YFeSbO6 (space group P312, No. 149) | r²SCAN+U | energy above hull 80 meV/atom | density 5.41 g/cm³ | formation energy with spin-orbit coupling -2.207 eV/atom